DFT results

Compound; Space group; Functional; Result
Mg-Co-Sn compound MgCoSn4; P4/mmm, #123; r2SCAN meta-GGA; "number of 3d electrons per cobalt atom in filled states 8.1; centroid of the occupied Co 3d PDOS (EF = 0) -1.48 eV; number of 5s electrons per tin atom in filled states 1.5; centroid of the occupied Sn 5s PDOS (EF = 0) -7.24 eV; number of 5p electrons per tin atom in filled states 2.8; centroid of the occupied Sn 5p PDOS (EF = 0) -3.25 eV"
Ca-Cu-Ga compound Ca2CuGa3; Cm, #8; r2SCAN meta-GGA; "number of 3d electrons per copper atom in filled states 9.8; centroid of the occupied Cu 3d PDOS (EF = 0) -3.06 eV; number of 4s electrons per gallium atom in filled states 1.3; centroid of the occupied Ga 4s PDOS (EF = 0) -6.35 eV; number of 4p electrons per gallium atom in filled states 2.7; centroid of the occupied Ga 4p PDOS (EF = 0) -2.46 eV"
CsK2TaO4 (cesium potassium tantalum oxide); I-42m, #121; r2SCAN meta-GGA; "number of 5p electrons per cesium atom in filled states 5.9; occupied Cs 5p band center relative to the valence band maximum -6.85 eV; number of 3p electrons per potassium atom in filled states 6.0; occupied K 3p band center relative to the valence band maximum -11.48 eV; number of 5d electrons per tantalum atom in filled states 2.6; occupied Ta 5d band center relative to the valence band maximum -2.05 eV"
barite-type PbSO4; -; r2SCAN meta-GGA; "number of 2p electrons per oxygen atom in filled states 4.9; occupied O 2p band center relative to the valence band maximum -2.95 eV"
Sr-Pd-Bi compound Sr4Pd3Bi8; P-4m2, #115; r2SCAN+rVV10; "number of 4d electrons per palladium atom in filled states 9.4; centroid of the occupied Pd 4d PDOS (EF = 0) -3.15 eV; number of 6s electrons per bismuth atom in filled states 1.8; centroid of the occupied Bi 6s PDOS (EF = 0) -10.75 eV; number of 6p electrons per bismuth atom in filled states 3.7; centroid of the occupied Bi 6p PDOS (EF = 0) -2.17 eV"
Ni6In2C; P4/mmm; r2SCAN meta-GGA; "number of 3d electrons per nickel atom in filled states 8.8; centroid of the occupied Ni 3d PDOS (EF = 0) -2.08 eV; number of 5s electrons per indium atom in filled states 1.2; centroid of the occupied In 5s PDOS (EF = 0) -6.97 eV; number of 5p electrons per indium atom in filled states 2.4; centroid of the occupied In 5p PDOS (EF = 0) -4.14 eV"
AgSnTeS4; Imma, #74; r2SCAN meta-GGA; "number of 4d electrons per silver atom in filled states 9.8; centroid of the occupied Ag 4d PDOS (EF = 0) -4.25 eV; number of 5s electrons per tin atom in filled states 1.5; centroid of the occupied Sn 5s PDOS (EF = 0) -7.62 eV; number of 5p electrons per tin atom in filled states 1.9; number of 5s electrons per tellurium atom in filled states 2.0"
Na2AgF4 (sodium silver fluoride); P21/c, #14; r2SCAN meta-GGA; "number of 4d electrons per silver atom in filled states 9.3; occupied Ag 4d band center relative to the valence band maximum -2.65 eV; number of 2p electrons per fluorine atom in filled states 5.7; occupied F 2p band center relative to the valence band maximum -2.79 eV"
Pd8InP2 (palladium indium phosphide); C2/m, #12; r2SCAN meta-GGA; "number of 4d electrons per palladium atom in filled states 9.2; centroid of the occupied Pd 4d PDOS (EF = 0) -3.16 eV; number of 5s electrons per indium atom in filled states 1.2; centroid of the occupied In 5s PDOS (EF = 0) -6.28 eV; number of 5p electrons per indium atom in filled states 2.0; centroid of the occupied In 5p PDOS (EF = 0) -3.45 eV"
Sr2NiGa7; P-4m2; r2SCAN meta-GGA; "number of 3d electrons per nickel atom in filled states 8.9; centroid of the occupied Ni 3d PDOS (EF = 0) -1.41 eV; number of 4s electrons per gallium atom in filled states 1.1; centroid of the occupied Ga 4s PDOS (EF = 0) -6.66 eV; number of 4p electrons per gallium atom in filled states 2.3; centroid of the occupied Ga 4p PDOS (EF = 0) -3.23 eV"
Sc2CuIn3; Pmm2; r2SCAN meta-GGA; "number of 3d electrons per scandium atom in filled states 1.9; centroid of the occupied Sc 3d PDOS (EF = 0) -1.56 eV; number of 3d electrons per copper atom in filled states 9.7; centroid of the occupied Cu 3d PDOS (EF = 0) -3.07 eV; number of 5s electrons per indium atom in filled states 1.1; centroid of the occupied In 5s PDOS (EF = 0) -6.22 eV"
Sc3BC3; Cmcm, #63; r2SCAN meta-GGA; "number of 3d electrons per scandium atom in filled states 1.7; number of 2p electrons per boron atom in filled states 2.3; number of 2p electrons per carbon atom in filled states 3.5; centroid of the occupied C 2p PDOS (EF = 0) -2.82 eV"
Zr2CuAs; P21/m; r2SCAN meta-GGA; "number of 4d electrons per zirconium atom in filled states 3.2; centroid of the occupied Zr 4d PDOS (EF = 0) -1.91 eV; number of 3d electrons per copper atom in filled states 9.6; centroid of the occupied Cu 3d PDOS (EF = 0) -3.59 eV; number of 4s electrons per arsenic atom in filled states 1.5; centroid of the occupied As 4s PDOS (EF = 0) -12.08 eV"
KLi2CeSb2; P-3m1; r2SCAN+rVV10; "number of 3p electrons per potassium atom in filled states 6.0; occupied K 3p band center relative to the valence band maximum -14.70 eV; number of 5d electrons per cerium atom in filled states 1.9; number of 4f electrons per cerium atom in filled states 1.2; occupied Ce 4f band center relative to the valence band maximum -0.10 eV; number of 5s electrons per antimony atom in filled states 1.6"
La-Mn-Al-Sn compound La3MnAl3Sn2; P-62m, #189; r2SCAN meta-GGA; "number of 5d electrons per lanthanum atom in filled states 2.3; centroid of the occupied La 5d PDOS (EF = 0) -2.09 eV; number of 4f electrons per lanthanum atom in filled states 0.2; centroid of the occupied La 4f PDOS (EF = 0) -1.49 eV; number of 3d electrons per manganese atom in filled states 5.5; centroid of the occupied Mn 3d PDOS (EF = 0) -3.12 eV"
Li2Mn2Si4O11; P-1, #2; r2SCAN+U; "number of 3d electrons per manganese atom in filled states 5.2; occupied Mn 3d band center relative to the valence band maximum -2.26 eV; number of 3p electrons per silicon atom in filled states 0.9; occupied Si 3p band center relative to the valence band maximum -6.20 eV; number of 2p electrons per oxygen atom in filled states 5.2; occupied O 2p band center relative to the valence band maximum -4.41 eV"
LiEuLuSe3; C2/m; r2SCAN meta-GGA; "number of 4p electrons per selenium atom in filled states 4.8; centroid of the occupied Se 4p PDOS (EF = 0) -3.74 eV"
TlAs2O6; P-31m, #162; r2SCAN meta-GGA; "number of 4p electrons per arsenic atom in filled states 1.2; occupied As 4p band center relative to the valence band maximum -5.72 eV; number of 2p electrons per oxygen atom in filled states 4.9; occupied O 2p band center relative to the valence band maximum -3.01 eV"
Sr3P2O2S6; P-3m1, #164; r2SCAN meta-GGA; "number of 3p electrons per phosphorus atom in filled states 1.5; occupied P 3p band center relative to the valence band maximum -5.33 eV; number of 2p electrons per oxygen atom in filled states 5.0; occupied O 2p band center relative to the valence band maximum -3.98 eV; number of 3p electrons per sulfur atom in filled states 4.8; occupied S 3p band center relative to the valence band maximum -2.30 eV"
Ca2IrC (calcium iridium carbide); P4/mmm, #123; r2SCAN meta-GGA; "number of 5d electrons per iridium atom in filled states 7.9; centroid of the occupied Ir 5d PDOS (EF = 0) -2.72 eV; number of 2p electrons per carbon atom in filled states 3.7; centroid of the occupied C 2p PDOS (EF = 0) -3.64 eV"
Ta4BTe5; C2/m, #12; r2SCAN meta-GGA; "number of 5p electrons per tellurium atom in filled states 4.3; centroid of the occupied Te 5p PDOS (EF = 0) -3.29 eV"
Pd6GaAl2; P42/mnm; r2SCAN meta-GGA; "number of 4d electrons per palladium atom in filled states 9.3; centroid of the occupied Pd 4d PDOS (EF = 0) -3.31 eV; number of 4s electrons per gallium atom in filled states 1.0; centroid of the occupied Ga 4s PDOS (EF = 0) -7.80 eV; number of 4p electrons per gallium atom in filled states 2.1; centroid of the occupied Ga 4p PDOS (EF = 0) -4.77 eV"
La-Rh-Ga-Al compound LaRhGa2Al4; P4/mmm, #123; r2SCAN meta-GGA; "number of 4s electrons per gallium atom in filled states 1.0; centroid of the occupied Ga 4s PDOS (EF = 0) -6.94 eV; number of 4p electrons per gallium atom in filled states 2.3; centroid of the occupied Ga 4p PDOS (EF = 0) -2.96 eV; number of 3p electrons per aluminum atom in filled states 2.0; centroid of the occupied Al 3p PDOS (EF = 0) -3.58 eV"
C18H16; P21/c; r2SCAN+rVV10; "number of 2p electrons per carbon atom in filled states 3.1; occupied C 2p band center relative to the valence band maximum -5.68 eV; number of 1s electrons per hydrogen atom in filled states 0.7; occupied H 1s band center relative to the valence band maximum -6.30 eV"
RhSeF; C2/m, #12; r2SCAN+rVV10; "number of 4d electrons per rhodium atom in filled states 7.8; occupied Rh 4d band center relative to the valence band maximum -2.00 eV; number of 4p electrons per selenium atom in filled states 3.9; occupied Se 4p band center relative to the valence band maximum -3.58 eV; number of 2p electrons per fluorine atom in filled states 5.6; occupied F 2p band center relative to the valence band maximum -5.23 eV"
Ba3Al2(PO4)4; P-1, #2; r2SCAN meta-GGA; "number of 2p electrons per oxygen atom in filled states 5.1; occupied O 2p band center relative to the valence band maximum -2.64 eV"
Mg-Rh-In compound Mg3RhIn; Cmcm, #63; r2SCAN meta-GGA; "number of 4d electrons per rhodium atom in filled states 8.8; centroid of the occupied Rh 4d PDOS (EF = 0) -2.33 eV; number of 5s electrons per indium atom in filled states 1.5; centroid of the occupied In 5s PDOS (EF = 0) -5.94 eV; number of 5p electrons per indium atom in filled states 3.1; centroid of the occupied In 5p PDOS (EF = 0) -2.70 eV"
La3Ti2O4N3; Immm, #71; r2SCAN meta-GGA; "number of 2p electrons per oxygen atom in filled states 4.8; occupied O 2p band center relative to the valence band maximum -3.39 eV; number of 2p electrons per nitrogen atom in filled states 4.1; occupied N 2p band center relative to the valence band maximum -2.02 eV"
CoIrCuSi (cobalt iridium copper silicide); F-43m, #216; r2SCAN meta-GGA; "number of 3d electrons per cobalt atom in filled states 7.9; centroid of the occupied Co 3d PDOS (EF = 0) -2.29 eV; number of 5d electrons per iridium atom in filled states 8.2; centroid of the occupied Ir 5d PDOS (EF = 0) -3.77 eV; number of 3d electrons per copper atom in filled states 9.7; centroid of the occupied Cu 3d PDOS (EF = 0) -3.26 eV"
Ba3Y2WO9 (barium yttrium tungsten oxide); Immm, #71; r2SCAN meta-GGA; "number of 5p electrons per barium atom in filled states 5.9; occupied Ba 5p band center relative to the valence band maximum -11.58 eV; number of 4d electrons per yttrium atom in filled states 1.3; occupied Y 4d band center relative to the valence band maximum -2.63 eV; number of 5d electrons per tungsten atom in filled states 3.1; occupied W 5d band center relative to the valence band maximum -4.80 eV"
La-Co-In compound La12Co5In; Immm, #71; r2SCAN meta-GGA; "number of 5d electrons per lanthanum atom in filled states 2.3; centroid of the occupied La 5d PDOS (EF = 0) -1.48 eV; number of 4f electrons per lanthanum atom in filled states 0.2; centroid of the occupied La 4f PDOS (EF = 0) -1.20 eV; number of 3d electrons per cobalt atom in filled states 7.8; centroid of the occupied Co 3d PDOS (EF = 0) -1.84 eV"
MnRuRhZn; F-43m; r2SCAN meta-GGA; "number of 3d electrons per zinc atom in filled states 9.9; centroid of the occupied Zn 3d PDOS (EF = 0) -6.87 eV"